DFT results

## Mn2IrAl [F-43m]
r2SCAN results
sizes of spin moments (with spin-orbit coupling, Ir): 0.22 μB

## double perovskite NaGdMgWO6
r2SCAN results
distance to the next valence band of its spin: 0.01 eV

## NdCuGa3 [I4mm]
r2SCAN results
mean Bader charge (Nd): 1.48 e
mean Bader charge (Cu): -0.61 e
mean Bader charge (Ga): -0.29 e

## chalcopyrite MgSiP2 [I-42d], -2% uniaxial strain along [110]
PBEsol results
lowest optical phonon at the zone centre (negative if imaginary): 110.6 cm⁻¹